According to r2SCAN with HSE06 band edges, a vanadium-on-Ca substitution in Ca$_{2}$B$_{6}$O$_{11}$ [P2$_{1}$/c, no. 14] (4e (0.42, 0.16, 0.64)) has a no-phonon line energy for electron trapping by the defect in charge state +1 of 4.89 eV, a Franck-Condon shift d$_{FC}$ for capture of an electron by a center of charge +1 of 1.27 eV, a mean phonon energy E$_{ph}$ for capture of an electron by the +1 charge state of 86 meV, a lower-bound Huang-Rhys factor for capture of an electron by the defect with charge +1 of 14.8, a classical activation energy for non-radiative electron capture by a centre of charge +1 of 2.57 eV and a vertical emission energy for radiative electron capture by the +1 state of 3.62 eV.

At the r2SCAN with HSE06 band edges level, the point defect $\mathrm{F_{O}}$ in Sr$_{6}$CaHfB$_{6}$O$_{18}$ [R-3, no. 148] (Wyckoff site 18f, x = 0.01, y = 0.26, z = 0.19) (remark: further charges may be stable) shows a no-phonon line energy for hole trapping by the defect in charge state -1 of 4.59 eV, a reorganization energy for hole capture by the q = -1 defect of 2.42 eV, a ⟨ħω⟩ (h⁺ capture, initial q = -1) of 75 meV, a classical nonradiative hole-trapping barrier (defect charge -1 before capture) of 0.49 eV, a photoluminescence peak energy for radiative recombination of a valence-band hole with the defect in charge state -1 of 2.17 eV and a FWHM at 300 K of the luminescence from hole capture by a centre of charge -1 of 1.06 eV.

According to r2SCAN with HSE06 band edges, the point defect $\mathrm{Al_{Ti}}$ in TiHfO$_{4}$ [I4$_{1}$/a, no. 88] has a no-phonon line energy for electron trapping by the defect in charge state 0 of 4.14 eV, a Franck-Condon shift d$_{FC}$ for capture of an electron by a center of charge 0 of 1.32 eV, a mean phonon energy E$_{ph}$ for capture of an electron by the 0 charge state of 49 meV, a classical activation energy for non-radiative electron capture by a centre of charge 0 of 1.51 eV, a vertical emission energy for radiative electron capture by the 0 state of 2.82 eV and a FWHM at 300 K of the luminescence from electron capture by a centre of charge 0 of 0.70 eV.

At the r2SCAN with HSE06 band edges level, interstitial O in Mg2B2O5 [P-1] shows a no-phonon line energy for electron trapping by the defect in charge state -1 of 4.08 eV, a Franck-Condon shift d$_{FC}$ for capture of an electron by a center of charge -1 of 2.19 eV, a mean phonon energy E$_{ph}$ for capture of an electron by the -1 charge state of 85 meV, a lower-bound Huang-Rhys factor for capture of an electron by the defect with charge -1 of 25.8, a classical activation energy for non-radiative electron capture by a centre of charge -1 of 0.40 eV and a vertical emission energy for radiative electron capture by the -1 state of 1.88 eV.

According to r2SCAN with HSE06 band edges, a vanadium-on-La substitution in rhombohedral LaOF has a no-phonon line energy for electron trapping by the defect in charge state +2 of 3.07 eV, a Franck-Condon shift d$_{FC}$ for capture of an electron by a center of charge +2 of 1.36 eV, a mean phonon energy E$_{ph}$ for capture of an electron by the +2 charge state of 78 meV, a lower-bound Huang-Rhys factor for capture of an electron by the defect with charge +2 of 17.4 and a vertical emission energy for radiative electron capture by the +2 state of 1.71 eV.

At the r2SCAN with HSE06 band edges level, Sb on Zn's site in ZnInGaO4 [R3m] (remark: further charges may be stable) shows a no-phonon line energy for hole trapping by the defect in charge state +1 of 2.20 eV, a reorganization energy for hole capture by the q = +1 defect of 0.78 eV, a ⟨ħω⟩ (h⁺ capture, initial q = +1) of 58 meV, a lower limit of the Huang-Rhys parameter for hole capture at q = +1 of 13.4, a classical nonradiative hole-trapping barrier (defect charge +1 before capture) of 0.65 eV and a photoluminescence peak energy for radiative recombination of a valence-band hole with the defect in charge state +1 of 1.42 eV.

At the r2SCAN with HSE06 band edges level, the point defect $\mathrm{Mg_{Al}}$ in Al$_{10}$ZnO$_{16}$ [R3m, no. 160] (3a site at (0, 0, 0.62)) (remark: further charges may be stable) shows a no-phonon line energy for electron trapping by the defect in charge state 0 of 5.11 eV, a Franck-Condon shift d$_{FC}$ for capture of an electron by a center of charge 0 of 1.33 eV, a mean phonon energy E$_{ph}$ for capture of an electron by the 0 charge state of 77 meV, a lower-bound Huang-Rhys factor for capture of an electron by the defect with charge 0 of 17.4, a classical activation energy for non-radiative electron capture by a centre of charge 0 of 2.68 eV and a vertical emission energy for radiative electron capture by the 0 state of 3.78 eV.

At the r2SCAN+rVV10 with HSE06 band edges level, Sn on Ga's site in GaPoBr [P21/c] shows a no-phonon line energy for hole trapping by the defect in charge state 0 of 1.18 eV, a reorganization energy for hole capture by the q = 0 defect of 0.49 eV, a ⟨ħω⟩ (h⁺ capture, initial q = 0) of 11 meV, a lower limit of the Huang-Rhys parameter for hole capture at q = 0 of 44.4, a classical nonradiative hole-trapping barrier (defect charge 0 before capture) of 0.24 eV and a photoluminescence peak energy for radiative recombination of a valence-band hole with the defect in charge state 0 of 0.69 eV.

At the r2SCAN+rVV10 with HSE06 band edges level, the point defect $\mathrm{P_{S}}$ in LaKS$_{2}$ [R-3m, no. 166] shows a no-phonon line energy for electron trapping by the defect in charge state 0 of 1.73 eV, a Franck-Condon shift d$_{FC}$ for capture of an electron by a center of charge 0 of 0.49 eV, a mean phonon energy E$_{ph}$ for capture of an electron by the 0 charge state of 26 meV, a lower-bound Huang-Rhys factor for capture of an electron by the defect with charge 0 of 18.7, a classical activation energy for non-radiative electron capture by a centre of charge 0 of 0.79 eV and a vertical emission energy for radiative electron capture by the 0 state of 1.24 eV.

At the DFT-HSE06 level, F on Se's site in γ-GaSe [R3m] (site 3a at 0 0 0.29) shows a no-phonon line energy for electron trapping by the defect in charge state 0 of 0.93 eV, a Franck-Condon shift d$_{FC}$ for capture of an electron by a center of charge 0 of 0.85 eV, a mean phonon energy E$_{ph}$ for capture of an electron by the 0 charge state of 13 meV, a lower-bound Huang-Rhys factor for capture of an electron by the defect with charge 0 of 64.8 and a classical activation energy for non-radiative electron capture by a centre of charge 0 of 0.00 eV.

According to r2SCAN with HSE06 band edges, C on O's site in rock-salt BaO [Fm-3m] (remark: further charges may be stable) has a no-phonon line energy for hole trapping by the defect in charge state +3 of 2.38 eV and a reorganization energy for hole capture by the q = +3 defect of 2.34 eV.

At the r2SCAN with HSE06 band edges level, the point defect $\mathrm{V_{N}}$ in Mg$_{2}$NF [I4$_{1}$/amd, no. 141] (remark: further charges may be stable) shows a no-phonon line energy for electron trapping by the defect in charge state +2 of 2.36 eV, a Franck-Condon shift d$_{FC}$ for capture of an electron by a center of charge +2 of 0.89 eV, a mean phonon energy E$_{ph}$ for capture of an electron by the +2 charge state of 53 meV, a lower-bound Huang-Rhys factor for capture of an electron by the defect with charge +2 of 16.7, a classical activation energy for non-radiative electron capture by a centre of charge +2 of 0.61 eV and a vertical emission energy for radiative electron capture by the +2 state of 1.47 eV.

At the r2SCAN with HSE06 band edges level, the point defect $\mathrm{Mg_{Cu}}$ in AlCu$_{2}$BSe$_{4}$ [I-4, no. 82] (2c site (0, 0.5, 0.25)) shows a no-phonon line energy for hole trapping by the defect in charge state -1 of 2.00 eV, a reorganization energy for hole capture by the q = -1 defect of 0.37 eV, a ⟨ħω⟩ (h⁺ capture, initial q = -1) of 35 meV, a lower limit of the Huang-Rhys parameter for hole capture at q = -1 of 10.5, a classical nonradiative hole-trapping barrier (defect charge -1 before capture) of 1.83 eV and a photoluminescence peak energy for radiative recombination of a valence-band hole with the defect in charge state -1 of 1.64 eV.

According to r2SCAN with HSE06 band edges, the point defect $\mathrm{V_{S}}$ in Cu$_{2}$La$_{2}$O$_{2}$TeS [P4mm, no. 99] (remark: further charges may be stable) has a no-phonon line energy for hole trapping by the defect in charge state -2 of 1.68 eV, a reorganization energy for hole capture by the q = -2 defect of 0.38 eV, a ⟨ħω⟩ (h⁺ capture, initial q = -2) of 21 meV, a lower limit of the Huang-Rhys parameter for hole capture at q = -2 of 18.4, a classical nonradiative hole-trapping barrier (defect charge -2 before capture) of 1.10 eV and a photoluminescence peak energy for radiative recombination of a valence-band hole with the defect in charge state -2 of 1.30 eV.

According to r2SCAN with HSE06 band edges, F on Se's site in Ga2SiSe [I-42d] has a no-phonon line energy for electron trapping by the defect in charge state 0 of 0.95 eV, a Franck-Condon shift d$_{FC}$ for capture of an electron by a center of charge 0 of 0.69 eV, a mean phonon energy E$_{ph}$ for capture of an electron by the 0 charge state of 11 meV, a lower-bound Huang-Rhys factor for capture of an electron by the defect with charge 0 of 60.6 and a classical activation energy for non-radiative electron capture by a centre of charge 0 of 0.02 eV.